First-principles data

r²SCAN gives cubic InAl3As4 in P-43m, cubic a conventional cell volume of 192.7 Å³ and a number of formula units Z of 1.
HSE06 gives rhombohedral Bi2Se3 in R-3c, rhombohedral a unit-cell volume (hexagonal axes, Z = 6) of 944.5 Å³ and a volume per atom of 31.48 Å³.
PET-MAD-S 1.6 (machine-learned potential) gives rhombohedral Cu3AgGe4P4S4 in R3m, rhombohedral a unit cell volume (hexagonal axes) of 938.3 Å³, a number of formula units Z of 3 and a volume per atom of 19.55 Å³.
GFN1-xTB (tight binding) predicts that triclinic Sn2Ge5Si in P1, triclinic has a conventional cell volume of 206.7 Å³ and a number of atoms in the cell of 8.
r²SCAN predicts that tetragonal KSbF6 in P42/mcm, tetragonal has a volume of the unit cell (16 atoms) of 265.9 Å³.
MACE-MPA-0 (a learned potential that was trained on PBE), at its own relaxed structure and not DFT's predicts that C49 ZrSi2 has a unit cell volume (Z = 4) of 200.5 Å³.
r²SCAN predicts that La3YNi4 in Pmm2 has a unit cell volume (Z = 1) of 176.2 Å³.
r²SCAN gives monoclinic NaBi(CO3)2 in C2/c, monoclinic a cell volume (40 atoms) of 495.2 Å³.
r2SCAN+rVV10 gives scheelite-type YVO4 a unit-cell volume of 280.6 Å³ and a number of atoms in the cell of 24.
MACE-MPA-0 (machine-learned potential) predicts that tetragonal TaZr2NbO8 in P-4m2, tetragonal has a volume of the conventional unit cell (12 atoms) of 134.8 Å³.
PET-OMAD-S+D3(BJ) (machine-learned potential) predicts that hexagonal LiBr in P63/mmc, hexagonal has a volume of the unit cell (4 atoms) of 74.39 Å³.
TM gives tetragonal Pt2PdGa in P4/mmm, tetragonal a unit-cell volume of 58.49 Å³, a number of atoms in the cell of 4 and a volume per atom of 14.62 Å³.
HSE06 predicts that triclinic BiB2O3F3 in P1, triclinic has a cell volume V (9 atoms) of 105.1 Å³.
r2SCAN+rVV10 predicts that monoclinic BaAu2(SO4)4 in C2/m, monoclinic has a cell volume (46 atoms) of 713.9 Å³.
r²SCAN gives cubic NaBaHgBi in F-43m, cubic a unit cell volume (Z = 4) of 539.5 Å³ and a volume per atom of 33.72 Å³.
r²SCAN predicts that tetragonal Ba8Ca3Nb5O24 in I4/mmm, tetragonal has a volume of the unit cell (80 atoms) of 1196 Å³.
HSE06+D3 gives trigonal ZrSe2O6 in P-3m1, trigonal (remark: doubtful: it relaxed to a cell whose proportions differ from the given one's by over 8%) a unit cell volume of 154.1 Å³, a number of formula units Z of 1 and a volume per atom of 17.12 Å³.
r²SCAN gives Sc5MgPd6 in Immm a unit cell volume of 421.7 Å³ and a number of formula units Z of 2.
r2SCAN+rVV10 predicts that orthorhombic RuVO5 in Pnma, orthorhombic has a volume of the conventional unit cell (28 atoms) of 366.5 Å³ and a volume per atom of 13.09 Å³.
PET-OMat-S (machine-learned potential) predicts that rhombohedral VCr2AlO6 in R3, rhombohedral (remark: not the ground state) has a cell volume (hexagonal axes, Z = 3) of 300.8 Å³.
r2SCAN+U predicts that rhombohedral Ni3Fe2V(PO4)6 in R3, rhombohedral has a unit cell volume (hexagonal axes, 108 atoms) of 1260 Å³ and a volume per atom of 11.67 Å³.
PET-OMat-S (machine-learned potential) gives orthorhombic TiTaGe2Si2 in F222, orthorhombic a unit cell volume (24 atoms) of 368.4 Å³ and a volume per atom of 15.35 Å³.
PET-OMAD-S (machine-learned potential) predicts that tetragonal CaSrSb in I4/mmm, tetragonal has a cell volume (12 atoms) of 399.2 Å³.
vdW-DF-cx gives Mg5Zn2Se7 in Immm a unit cell volume (28 atoms) of 576.0 Å³.